Calculated properties

At the r²SCAN level, Mg2Co5CuB2 (Pbam) shows a net magnetic moment of 0.00 μB per formula unit.
According to HSE, SrZrAs2 (R-3m) has a net magnetic moment of 0.00 μB per formula unit.